[vdW-DF] RuWO5 (Amm2): unit cell volume (14 atoms) = 190.0 Å³
[r2SCAN+U] Li2CaNpCl8 (P-1): unit cell volume = 331.0 Å³, number of formula units Z = 1, volume per atom = 27.58 Å³
[r2SCAN+rVV10] Li2SnF6 (P-31m): unit cell volume = 94.05 Å³, number of atoms in the cell = 9
[PBE] Ti2RhH2 (I4/mmm): unit cell volume (Z = 2) = 100.1 Å³
[r2SCAN] TiIr5 (Cmmm): unit cell volume (Z = 2) = 172.3 Å³, volume per atom = 14.36 Å³
[PET-MAD-S 1.6 (machine-learned potential)] IrPd2 (I4/mmm): unit cell volume (Z = 2) = 87.51 Å³, volume per atom = 14.58 Å³
[PBE] Ba2LaBiSe2 (I4/mmm): unit cell volume = 442.1 Å³, number of formula units Z = 2, volume per atom = 36.84 Å³
[r2SCAN] DyCu3S3 (R-3): unit cell volume (hexagonal axes) = 730.8 Å³, number of atoms in the cell = 42, volume per atom = 17.40 Å³
[r2SCAN] Sr4PbO6 (R-3c): unit cell volume (hexagonal axes) = 1059 Å³, number of atoms in the cell = 66
[r2SCAN+rVV10] SnTaS2 (R-3m): unit cell volume (hexagonal axes, 24 atoms) = 502.6 Å³
[PBEsol] NaCoBeH6 (P3m1): unit cell volume = 89.10 Å³, number of formula units Z = 1
[PBE] La5Pb3N (I4/mcm): unit cell volume = 1157 Å³, number of atoms in the cell = 36
[r2SCAN] TlBiO2 (P31): unit cell volume = 303.0 Å³, number of atoms in the cell = 12
[SevenNet-0 (machine-learned potential)] HfZrTi2Si8 (Cm): unit cell volume (24 atoms) = 375.1 Å³, volume per atom = 15.63 Å³
[r2SCAN] MoNi2Si2 (Cmc21): unit cell volume = 256.2 Å³, number of formula units Z = 4
[r2SCAN+rVV10] CsLiTiSe3 (Cmc21): unit cell volume = 627.8 Å³, number of atoms in the cell = 24